DFT-PBEsol run on Cu₂YGaS₄ (space group I4̄) finished: frequency of the lowest Γ-point optical mode (negative values denote imaginary frequencies) = 59.42 cm^-1, relative permittivity ε_r (electronic contribution, averaged over directions) = 8.215, isotropically averaged refractive index n(λ → ∞) = 2.866
PET-OMAD-S (machine-learned potential) run on TiTa₂C₂ (space group Immm), fixed HfTa₂C₂ cell finished: frequency of the lowest Γ-point optical mode (negative values denote imaginary frequencies) = 160.8 cm^-1
DFT-PBEsol run on TaGa₂Al (space group I4̄m2) finished: frequency of the lowest Γ-point optical mode (negative values denote imaginary frequencies) = 98.64 cm^-1, phonon-limited basal-plane resistivity at room temperature = 24.10 μΩ·cm, c-axis ρ_e-ph at room temperature = 33.26 μΩ·cm, dimensionless electron–phonon coupling λ_el-ph = 0.116, electronic mean free path at room temperature = 25.08 nm
DFT (r2SCAN) run on HgZn₃Se₂Te₂ (space group R3m), +1% uniaxial strain parallel to [11̄00] finished: frequency of the lowest Γ-point optical mode (negative values denote imaginary frequencies) = 19.54 cm^-1
hybrid DFT (HSE06) run on CsRbS (space group F4̄3m) finished: frequency of the lowest Γ-point optical mode (negative values denote imaginary frequencies) = 69.99 cm^-1
PET-OMAD-S (machine-learned potential) run on VAu (space group Pmma) finished: frequency of the lowest Γ-point optical mode (negative values denote imaginary frequencies) = 84.52 cm^-1
PET-OMAD-S (machine-learned potential) run on YAlO3 (space group Imma) finished: frequency of the lowest Γ-point optical mode (negative values denote imaginary frequencies) = 119.0 cm^-1
r²SCAN+D3(BJ) run on Hf₃Te₂ (space group I4/mmm), +3% uniaxial strain parallel to [100] finished: frequency of the lowest Γ-point optical mode (negative values denote imaginary frequencies) = 58.50 cm^-1
DFT-PBEsol run on Ta₄Nb₄NiPd₃ (space group I4mm), under 3 GPa finished: frequency of the lowest Γ-point optical mode (negative values denote imaginary frequencies) = 57.08 cm^-1
DFT (r2SCAN) run on ZnIn₄As₄S (space group R3m), fixed ZnIn₄P₄S cell finished: frequency of the lowest Γ-point optical mode (negative values denote imaginary frequencies) = 29.48 cm^-1
hybrid DFT (HSE06) run on AcCuSO₆ (space group P312) finished: frequency of the lowest Γ-point optical mode (negative values denote imaginary frequencies) = 111.5 cm^-1
PET-OMat-S (machine-learned potential) run on CaFeN3 (space group Cmcm) finished: frequency of the lowest Γ-point optical mode (negative values denote imaginary frequencies) = -77.50 cm^-1
PET-OMat-S (machine-learned potential) run on Sn₂GeSi (space group C2), -1.2% uniaxial strain parallel to [100] finished: frequency of the lowest Γ-point optical mode (negative values denote imaginary frequencies) = 55.00 cm^-1
MACE-MPA-0 (machine-learned potential) run on Sc₄Sb₃Se (space group Cmmm) finished: frequency of the lowest Γ-point optical mode (negative values denote imaginary frequencies) = 62.37 cm^-1
DFT-PBEsol run on CsRbLi₂S₂ (space group P4mm) finished: frequency of the lowest Γ-point optical mode (negative values denote imaginary frequencies) = 66.15 cm^-1, relative permittivity ε_r (electronic contribution, averaged over directions) = 4.114, isotropically averaged refractive index n(λ → ∞) = 2.028, refractive index difference n_e − n_o = -0.047
MACE-MPA-0 (machine-learned potential) run on PbGe₃ (space group R3̄m), fixed SnGe₃ cell finished: frequency of the lowest Γ-point optical mode (negative values denote imaginary frequencies) = 21.15 cm^-1